First-principles data

At the PBEsol level, GePtZr (F-43m) shows a unit cell volume of 230.8 Å³ and a number of atoms in the cell of 12.

According to MACE-MPA-0 (machine-learned potential), InScSeTe2 (P2/m) has a unit cell volume (5 atoms) of 138.0 Å³.

At the MACE-MPA-0 (machine-learned potential) level, BIn2Ir2 (Immm) shows a unit cell volume (10 atoms) of 161.9 Å³ and a volume per atom of 16.20 Å³.

At the PBEsol level, SrMgLaIn (F-43m) shows a unit cell volume of 498.1 Å³ and a number of atoms in the cell of 16.

At the HSE06 level, Cr3Fe (Pm-3n) (remark: doubtful) shows a unit cell volume (8 atoms) of 86.27 Å³ and a volume per atom of 10.78 Å³.

At the PBE+D3 level, Na2O3S (P-3) shows a unit cell volume of 156.7 Å³ and a number of atoms in the cell of 12.

At the mBEEF level, AlFeIrTa (F-43m) shows a unit cell volume (Z = 4) of 221.4 Å³ and a volume per atom of 13.84 Å³.

At the PET-OMat-S (machine-learned potential) level, Ca4ClIP2 (R-3m) shows a unit cell volume (hexagonal axes, 24 atoms) of 670.3 Å³.

According to MACE-MPA-0 (machine-learned potential), CoPd (P-6m2) has a unit cell volume of 26.89 Å³, a number of formula units Z of 1 and a volume per atom of 13.45 Å³.

According to r²SCAN, SrMnN3 (Cmcm) has a unit cell volume (20 atoms) of 272.6 Å³.

At the r²SCAN level, HfZrFeCo (F-43m) shows a unit cell volume of 256.3 Å³ and a number of atoms in the cell of 16.

At the PET-OMat-S (machine-learned potential) level, MoPt (P-6m2) shows a unit cell volume of 30.97 Å³ and a number of atoms in the cell of 2.